Simulation summary

| Crystal | Symmetry | Theory | Remark | Result |
|---|---|---|---|---|
| MgPt3O6 | Cmmm | HSE06+SOC | - | intrinsic S_aa(600 K) -1182 μV K⁻¹; intrinsic S_aa(900 K) -870 μV K⁻¹; undoped b-axis Seebeck coefficient at 600 K -1164 μV K⁻¹; undoped b-axis Seebeck coefficient at 900 K -842 μV K⁻¹; intrinsic Seebeck coefficient along the c axis at 600 K 839 μV K⁻¹; intrinsic Seebeck coefficient along the c axis at 900 K 571 μV K⁻¹ |
| GeB3 | Imma | r²SCAN+SOC | - | intrinsic S_aa(900 K) -234 μV K⁻¹; undoped b-axis Seebeck coefficient at 900 K -860 μV K⁻¹; intrinsic Seebeck coefficient along the c axis at 900 K -82 μV K⁻¹ |
| In2Se3 | P-3m1 | HSE06+SOC | - | intrinsic S_aa(600 K) -404 μV K⁻¹; intrinsic S_aa(900 K) -280 μV K⁻¹; intrinsic Seebeck coefficient along the c axis at 600 K 50 μV K⁻¹; intrinsic Seebeck coefficient along the c axis at 900 K 31 μV K⁻¹ |
| SnSiP3 | Pnma | HSE06+SOC | - | intrinsic S at 300 K 0 μV K⁻¹; intrinsic S at 600 K 0 μV K⁻¹; intrinsic S at 900 K -2 μV K⁻¹ |
| LaCuMgSe3 | P2_1/m | r²SCAN+SOC | The undoped crystal's own electrons and holes change the coefficient by 10 μV/K or more up to 10¹⁸ per cm³ at 900 K, and the second set's often at heavier doping and lower temperature too. Those values hang on the gap, and on giving electrons and holes the same relaxation time. r2SCAN usually makes a gap too narrow. HSE06 gives these bands a gap of 1.49 eV | Seebeck coefficient S of the undoped material in its most conductive direction at 600 K 67 μV K⁻¹; Seebeck coefficient S of the undoped material in its most conductive direction at 900 K 9 μV K⁻¹; 600 K undoped thermopower along the axis of second-highest σ -821 μV K⁻¹; 900 K undoped thermopower along the axis of second-highest σ -596 μV K⁻¹; Seebeck coefficient α without doping (third most conductive axis, T = 600 K) -884 μV K⁻¹; Seebeck coefficient α without doping (third most conductive axis, T = 900 K) -576 μV K⁻¹ |
| BaV2O6 | P-31m | r²SCAN+SOC | - | intrinsic S_aa(900 K) -163 μV K⁻¹; intrinsic Seebeck coefficient along the c axis at 900 K 1190 μV K⁻¹ |
| TlAgS | Pnma | HSE06+SOC | - | intrinsic S_aa(600 K) -671 μV K⁻¹; intrinsic S_aa(900 K) -546 μV K⁻¹; undoped b-axis Seebeck coefficient at 600 K -285 μV K⁻¹; undoped b-axis Seebeck coefficient at 900 K -160 μV K⁻¹; intrinsic Seebeck coefficient along the c axis at 900 K 45 μV K⁻¹ |
| Cd4Te2SeS | I-42m | HSE06+SOC | - | intrinsic S at 600 K -674 μV K⁻¹; intrinsic S at 900 K -457 μV K⁻¹ |
| Sc2Ir5SiB2 | P4/mbm | HSE06+SOC | - | intrinsic S_aa(300 K) -9 μV K⁻¹; intrinsic S_aa(600 K) -18 μV K⁻¹; intrinsic S_aa(900 K) -27 μV K⁻¹; intrinsic Seebeck coefficient along the c axis at 300 K -17 μV K⁻¹; intrinsic Seebeck coefficient along the c axis at 600 K -34 μV K⁻¹; intrinsic Seebeck coefficient along the c axis at 900 K -48 μV K⁻¹ |
| SrGa2Te4 | Cccm | HSE06+SOC | - | intrinsic S_aa(600 K) -61 μV K⁻¹; intrinsic S_aa(900 K) -106 μV K⁻¹; undoped b-axis Seebeck coefficient at 600 K -446 μV K⁻¹; undoped b-axis Seebeck coefficient at 900 K -308 μV K⁻¹; intrinsic Seebeck coefficient along the c axis at 600 K -563 μV K⁻¹; intrinsic Seebeck coefficient along the c axis at 900 K -387 μV K⁻¹ |
| BiScO4 | P2/c | r²SCAN+SOC | - | Seebeck coefficient S of the undoped material in its most conductive direction at 900 K -781 μV K⁻¹; 900 K undoped thermopower along the axis of second-highest σ -803 μV K⁻¹; Seebeck coefficient α without doping (third most conductive axis, T = 900 K) -544 μV K⁻¹ |
| CdGa4As4S | R3m | r²SCAN+SOC | The undoped crystal's own electrons and holes change the coefficient by 10 μV/K or more up to 10¹⁸ per cm³ at 900 K, and the second set's often at heavier doping and lower temperature too. Those values hang on the gap, and on giving electrons and holes the same relaxation time. r2SCAN usually makes a gap too narrow. HSE06 gives these bands a gap of 1.17 eV | intrinsic S at 600 K -514 μV K⁻¹; intrinsic S at 900 K -366 μV K⁻¹ |
| TlTbSe2 | R-3m | HSE06 | - | intrinsic Seebeck coefficient along the c axis at 900 K 890 μV K⁻¹ |
| CaSc2Te4 | P2/m | HSE06+SOC | - | Seebeck coefficient S of the undoped material in its most conductive direction at 300 K 74 μV K⁻¹; Seebeck coefficient S of the undoped material in its most conductive direction at 600 K 0 μV K⁻¹; Seebeck coefficient S of the undoped material in its most conductive direction at 900 K -21 μV K⁻¹; 300 K undoped thermopower along the axis of second-highest σ 382 μV K⁻¹; 600 K undoped thermopower along the axis of second-highest σ 189 μV K⁻¹; 900 K undoped thermopower along the axis of second-highest σ 117 μV K⁻¹ |